First-principles data

Calculations on MgTiCl6 in P-3, no. 147 with PBEsol yield a mean electron mass of 2.77 m_e.

With r2SCAN+rVV10, we obtain for C10H18I2O4Sn in C2/c a mean electron mass of 13.00 m_e.

Calculations on MgZnHfO4 in Imma with PBEsol yield a mean electron mass of 0.36 m_e.

Calculations on C18H10S4 in P-1, no. 2 (at 4 GPa) with r2SCAN+rVV10 yield a mean electron mass of 0.72 m_e.

Calculations on Ba3Pd2ThO9 in P-3m1, no. 164 with r2SCAN yield a mean electron mass of 0.37 m_e.

With PBEsol, we obtain for Y2SnSe4 in C2/m, no. 12 (remark: doubtful) a mean electron mass of 0.34 m_e.

Calculations on ZnB4O7 in Cmcm, no. 63 with r2SCAN yield a mean electron mass of 0.68 m_e.

With r2SCAN, we obtain for N-Nb2O5 a mean electron mass of 0.74 m_e. Measurements on Nb2O5 (α) find an electron mass of 4 m_e (oxygen-deficient, n-type, Seebeck effect).

With r2SCAN+U, we obtain for In3CrF6 in Fm-3m, no. 225 a mean electron mass of 0.51 m_e.

Calculations on KNd(SO4)2·H2O in P21/c, no. 14 with r2SCAN yield a mean electron mass of 0.79 m_e.

With rSCAN, we obtain for Ca2AuO2Cl in R-3m, no. 166 (-2% biaxial strain in the (0001) plane) a mean electron mass of 0.58 m_e.

With r2SCAN+rVV10, without spin-orbit coupling, over all directions, we obtain for Cd2TeSe in P-4m2 a mean electron mass of 0.10 m_e.